DFT results

crystal & symmetry & functional & unit cell volume (20 atoms) [Å³] \\
\hline
AlInSSe2 & Cc & BEEF-vdW & 563.9 \\